Simulation summary

[DFT (r2SCAN)] SnGaIr₂Ba [P4/nmm]: energy above the convex hull = 72 meV atom⁻¹, cohesive energy (E_coh) = 4.98 eV atom⁻¹, DOS at EF = 0.38 per eV per atom, Sommerfeld constant without mass enhancement = 4.50 mJ/(mol K²), crystallographic density Dx = 10.84 g/cm³, DFT+SOC formation energy = -0.480 eV atom⁻¹
[DFT (r2SCAN)] ZnPt₆Ba₂P [R3̄m]: energy above the convex hull = 41 meV atom⁻¹, cohesive energy (E_coh) = 5.10 eV atom⁻¹, DOS at EF = 0.52 per eV per atom, Sommerfeld constant without mass enhancement = 12.1 mJ/(mol K²), crystallographic density Dx = 12.12 g/cm³, DFT+SOC formation energy = -0.761 eV atom⁻¹
[DFT (r2SCAN)] half-Heusler PbAuDy (remark: 4f levels left out): energy above the convex hull = 0.0 meV atom⁻¹, DOS at EF = 0.03 per eV per atom, Sommerfeld constant without mass enhancement = 0.21 mJ/(mol K²), crystallographic density Dx = 12.1 g/cm³, DFT+SOC formation energy = -0.832 eV atom⁻¹
[DFT (r2SCAN)] Zn₃Au₂Cu₂ [R3̄m]: energy above the convex hull = 71 meV atom⁻¹, cohesive energy (E_coh) = 2.82 eV atom⁻¹, DOS at EF = 0.25 per eV per atom, Sommerfeld constant without mass enhancement = 4.06 mJ/(mol K²), crystallographic density Dx = 11.88 g/cm³, DFT+SOC formation energy = -0.110 eV atom⁻¹
[DFT (r2SCAN)] SrCo5As3 [Cmcm]: energy above the convex hull = 62 meV atom⁻¹, cohesive energy (E_coh) = 4.10 eV atom⁻¹, DOS at EF = 0.43 per eV per atom, Sommerfeld constant without mass enhancement = 9.18 mJ/(mol K²), crystallographic density Dx = 7.44 g/cm³
[DFT (r2SCAN)] Zn₄AuPt₃ [P4/mmm]: energy above the convex hull = 6 meV atom⁻¹, cohesive energy (E_coh) = 3.82 eV atom⁻¹, DOS at EF = 0.24 per eV per atom, Sommerfeld constant without mass enhancement = 4.48 mJ/(mol K²), crystallographic density Dx = 14.9 g/cm³, DFT+SOC formation energy = -0.504 eV atom⁻¹
[DFT (r2SCAN)] Ga₂Cu₂PdIrTi₂ [P4̄m2]: energy above the convex hull = 68 meV atom⁻¹, cohesive energy (E_coh) = 4.78 eV atom⁻¹, DOS at EF = 0.53 per eV per atom, Sommerfeld constant without mass enhancement = 10.00 mJ/(mol K²), crystallographic density Dx = 9.76 g/cm³, DFT+SOC formation energy = -0.520 eV atom⁻¹
[DFT (r2SCAN)] Zn₃Au₂La [P6/mmm]: energy above the convex hull = 5 meV atom⁻¹, cohesive energy (E_coh) = 3.07 eV atom⁻¹, DOS at EF = 0.52 per eV per atom, Sommerfeld constant without mass enhancement = 7.38 mJ/(mol K²), crystallographic density Dx = 10.53 g/cm³, DFT+SOC formation energy = -0.553 eV atom⁻¹
[DFT (r2SCAN)] Rh₂LaSi₂N [I4/mmm]: energy above the convex hull = 0.0 meV atom⁻¹, cohesive energy (E_coh) = 6.09 eV atom⁻¹, DOS at EF = 0.34 per eV per atom, Sommerfeld constant without mass enhancement = 4.80 mJ/(mol K²), crystallographic density Dx = 7.24 g/cm³
[DFT (r2SCAN)] MnCoS₄ [P2₁/c]: energy above the convex hull = 77 meV atom⁻¹, cohesive energy (E_coh) = 3.84 eV atom⁻¹, DOS at EF = 0.24 per eV per atom, Sommerfeld constant without mass enhancement = 3.42 mJ/(mol K²), crystallographic density Dx = 4.01 g/cm³
[DFT (r2SCAN)] TiPd3Au4 [Immm]: energy above the convex hull = 0.0 meV atom⁻¹, cohesive energy (E_coh) = 4.18 eV atom⁻¹, DOS at EF = 0.37 per eV per atom, Sommerfeld constant without mass enhancement = 6.96 mJ/(mol K²), crystallographic density Dx = 14.81 g/cm³, DFT+SOC formation energy = -0.357 eV atom⁻¹
[r2SCAN+rVV10] BiSr₂Sb₂ [Immm]: energy above the convex hull = 4 meV atom⁻¹, cohesive energy (E_coh) = 3.34 eV atom⁻¹, DOS at EF = 0.42 per eV per atom, Sommerfeld constant without mass enhancement = 4.90 mJ/(mol K²), crystallographic density Dx = 6.29 g/cm³, DFT+SOC formation energy = -0.933 eV atom⁻¹
[DFT (r2SCAN)] Ga₂Ag₃Ca [Cmmm]: energy above the convex hull = 47 meV atom⁻¹, cohesive energy (E_coh) = 2.98 eV atom⁻¹, DOS at EF = 0.33 per eV per atom, Sommerfeld constant without mass enhancement = 4.74 mJ/(mol K²), crystallographic density Dx = 7.15 g/cm³
[DFT (r2SCAN)] Ba2PdAuAl4 [Amm2]: energy above the convex hull = 11 meV atom⁻¹, cohesive energy (E_coh) = 3.85 eV atom⁻¹, DOS at EF = 0.49 per eV per atom, Sommerfeld constant without mass enhancement = 9.20 mJ/(mol K²), crystallographic density Dx = 5.68 g/cm³, DFT+SOC formation energy = -0.620 eV atom⁻¹
[DFT (r2SCAN)] Mo₄VNb₅ [P4/mmm]: energy above the convex hull = 26 meV atom⁻¹, cohesive energy (E_coh) = 6.03 eV atom⁻¹, DOS at EF = 0.76 per eV per atom, Sommerfeld constant without mass enhancement = 17.9 mJ/(mol K²), crystallographic density Dx = 9.01 g/cm³
[DFT (r2SCAN)] Zr5Al4 [P63/mcm]: energy above the convex hull = 64 meV atom⁻¹, cohesive energy (E_coh) = 5.21 eV atom⁻¹, DOS at EF = 0.68 per eV per atom, Sommerfeld constant without mass enhancement = 14.40 mJ/(mol K²), crystallographic density Dx = 5.24 g/cm³
[DFT (r2SCAN)] Sc₃C₄ [P4/mnc]: energy above the convex hull = 0.0 meV atom⁻¹, cohesive energy (E_coh) = 6.63 eV atom⁻¹, DOS at EF = 0.19 per eV per atom, Sommerfeld constant without mass enhancement = 3.08 mJ/(mol K²), crystallographic density Dx = 3.59 g/cm³
[DFT (r2SCAN)] Pd₂MgY₂ [Immm]: energy above the convex hull = 36 meV atom⁻¹, cohesive energy (E_coh) = 4.37 eV atom⁻¹, DOS at EF = 0.62 per eV per atom, Sommerfeld constant without mass enhancement = 7.30 mJ/(mol K²), crystallographic density Dx = 6.30 g/cm³
[DFT (r2SCAN)] Ga₄In₂Ca₃ [P3m1]: energy above the convex hull = 35 meV atom⁻¹, cohesive energy (E_coh) = 3.05 eV atom⁻¹, DOS at EF = 0.13 per eV per atom, Sommerfeld constant without mass enhancement = 2.70 mJ/(mol K²), crystallographic density Dx = 5.03 g/cm³
[DFT (r2SCAN)] ZnIr₂ [Cm]: energy above the convex hull = 38 meV atom⁻¹, cohesive energy (E_coh) = 5.36 eV atom⁻¹, DOS at EF = 0.67 per eV per atom, Sommerfeld constant without mass enhancement = 4.74 mJ/(mol K²), crystallographic density Dx = 17.8 g/cm³, DFT+SOC formation energy = -0.125 eV atom⁻¹
[DFT (r2SCAN)] InPtIrSc [I4̄m2]: energy above the convex hull = 15 meV atom⁻¹, cohesive energy (E_coh) = 5.69 eV atom⁻¹, DOS at EF = 0.24 per eV per atom, Sommerfeld constant without mass enhancement = 2.24 mJ/(mol K²), crystallographic density Dx = 13.46 g/cm³, DFT+SOC formation energy = -0.853 eV atom⁻¹
[DFT (r2SCAN)] CuK₂F₄ [I4/mmm]: energy above the convex hull = 16 meV atom⁻¹, cohesive energy (E_coh) = 3.85 eV atom⁻¹, DOS at EF = 0.12 per eV per atom, Sommerfeld constant without mass enhancement = 2.03 mJ/(mol K²), crystallographic density Dx = 3.39 g/cm³; vs experimental value: density = 3.29 g/cm³
[DFT (r2SCAN)] Ir₅Co₂La₁₂ [C2/m]: energy above the convex hull = 70 meV atom⁻¹, cohesive energy (E_coh) = 5.35 eV atom⁻¹, DOS at EF = 0.80 per eV per atom, Sommerfeld constant without mass enhancement = 35.7 mJ/(mol K²), crystallographic density Dx = 8.28 g/cm³, DFT+SOC formation energy = -0.472 eV atom⁻¹
[DFT (r2SCAN)] Ca2NiAu3Al4 [P-4m2]: energy above the convex hull = 94 meV atom⁻¹, cohesive energy (E_coh) = 3.97 eV atom⁻¹, DOS at EF = 0.46 per eV per atom, Sommerfeld constant without mass enhancement = 10.8 mJ/(mol K²), crystallographic density Dx = 7.23 g/cm³, DFT+SOC formation energy = -0.647 eV atom⁻¹
[DFT (r2SCAN)] Y4IrAg3 [P4/mmm]: energy above the convex hull = 27 meV atom⁻¹, cohesive energy (E_coh) = 4.49 eV atom⁻¹, DOS at EF = 0.67 per eV per atom, Sommerfeld constant without mass enhancement = 12.72 mJ/(mol K²), crystallographic density Dx = 7.95 g/cm³, DFT+SOC formation energy = -0.461 eV atom⁻¹
[DFT (r2SCAN)] BiAgPd₂ [P4/mmm]: energy above the convex hull = 71 meV atom⁻¹, cohesive energy (E_coh) = 3.47 eV atom⁻¹, DOS at EF = 0.33 per eV per atom, Sommerfeld constant without mass enhancement = 3.12 mJ/(mol K²), crystallographic density Dx = 11.97 g/cm³, DFT+SOC formation energy = -0.089 eV atom⁻¹
[DFT (r2SCAN)] Rh₅Mg₂ScP₂ [P4/mbm]: energy above the convex hull = 93 meV atom⁻¹, cohesive energy (E_coh) = 4.94 eV atom⁻¹, DOS at EF = 0.32 per eV per atom, Sommerfeld constant without mass enhancement = 7.4 mJ/(mol K²), crystallographic density Dx = 7.38 g/cm³
[DFT (r2SCAN)] ScRu6Ge6 [P6/mmm]: energy above the convex hull = 169 meV atom⁻¹, cohesive energy (E_coh) = 5.24 eV atom⁻¹, DOS at EF = 0.47 per eV per atom, Sommerfeld constant without mass enhancement = 14.4 mJ/(mol K²), crystallographic density Dx = 8.99 g/cm³
[DFT (r2SCAN)] GaMg₃Ca₂ [Cm]: energy above the convex hull = 77 meV atom⁻¹, cohesive energy (E_coh) = 2.21 eV atom⁻¹, DOS at EF = 0.47 per eV per atom, Sommerfeld constant without mass enhancement = 6.66 mJ/(mol K²), crystallographic density Dx = 2.28 g/cm³
[r2SCAN+rVV10] 2H-VTe2 [P63/mmc]: energy above the convex hull = 139 meV atom⁻¹, cohesive energy (E_coh) = 3.72 eV atom⁻¹, DOS at EF = 0.36 per eV per atom, Sommerfeld constant without mass enhancement = 2.55 mJ/(mol K²), crystallographic density Dx = 6.60 g/cm³, DFT+SOC formation energy = -0.403 eV atom⁻¹
[DFT (r2SCAN)] Mn₂CrAs₄ [C2/m]: energy above the convex hull = 81 meV atom⁻¹, cohesive energy (E_coh) = 3.36 eV atom⁻¹, DOS at EF = 0.31 per eV per atom, Sommerfeld constant without mass enhancement = 5.11 mJ/(mol K²), crystallographic density Dx = 6.04 g/cm³
[DFT (r2SCAN)] Be₁₇Os₃ [Im3̄]: energy above the convex hull = 0.0 meV atom⁻¹, cohesive energy (E_coh) = 4.73 eV atom⁻¹, DOS at EF = 0.13 per eV per atom, Sommerfeld constant without mass enhancement = 6.2 mJ/(mol K²), crystallographic density Dx = 6.64 g/cm³, DFT+SOC formation energy = -0.282 eV atom⁻¹; vs experimental value: density = 6.586 g/cm³ (X-ray density)